DFT results

According to r2SCAN, Ga3CuSc3Ge2 (P-62m) has a unit cell volume (9 atoms) of 154.7 Å³.
According to PBEsol, RbMgNaTe2 (I-4m2) has a unit-cell volume of 339.8 Å³, a number of formula units Z of 2 and a volume per atom of 33.98 Å³.
According to r2SCAN, Ti2Tl2O7 (C2/m) has a unit cell volume (Z = 2) of 321.2 Å³.
At the r2SCAN level, HfTlLiTe3 (Cmcm) shows a conventional cell volume of 709.2 Å³ and a number of formula units Z of 4.
At the r2SCAN level, AlZr4As (P4/mcc) shows a unit cell volume of 243.9 Å³, a number of atoms in the cell of 12 and a volume per atom of 20.32 Å³.
According to PET-MAD-S 1.6 (machine-learned potential), CaSnH4 (P-6m2) (remark: doubtful: it relaxed to a cell whose proportions differ from the given one's by over 8%) has a unit cell volume of 66.62 Å³ and a number of formula units Z of 1.
At the r²SCAN+U+rVV10 level, NiNa2Br4 (Cmmm) shows a volume of the conventional unit cell of 374.5 Å³, a number of atoms in the cell of 14 and a volume per atom of 26.75 Å³.
According to r2SCAN, Hf3ZrO8 (C2/m) has a cell volume of 303.3 Å³ and a number of atoms in the cell of 24.
At the LDA level, Ru3Hf2N5 (I4/mmm) shows a cell volume (20 atoms) of 203.0 Å³.
At the r2SCAN level, VPdAl2 (P4/mmm) shows a unit cell volume of 57.84 Å³ and a number of formula units Z of 1.
According to r2SCAN, NiMn2Se4 (Fd-3m) has a unit cell volume (Z = 8) of 1122 Å³.
According to HSE06, Cr3LiO8 (Pnnm) has a conventional cell volume (24 atoms) of 286.3 Å³ and a volume per atom of 11.93 Å³.